YRuF₆ in C2/m, No. 12 was studied in r²SCAN, where its net moment equals 0.00 μB per atom.